Calculated properties

At the r2SCAN with spin–orbit coupling level, C₁₇H₁₆ClN₃O₂ [P1̄, #2] shows a r2SCAN gap with SOC of 2.20 eV. According to r2SCAN with spin–orbit coupling, C₁₆H₁₆Cl₂O₂Sn [Cc, #9] has a r2SCAN gap with SOC of 4.28 eV. At the r2SCAN with spin–orbit coupling level, C14H14O2S [Pc] shows a r2SCAN gap with SOC of 4.03 eV. According to r2SCAN with spin–orbit coupling, C₁₆H₁₁F₃O [P1̄, #2] has a r2SCAN gap with SOC of 2.57 eV. At the r2SCAN with spin–orbit coupling level, CaSnGe₂O₆ [C2/c, #15] shows a r2SCAN gap with SOC of 1.96 eV.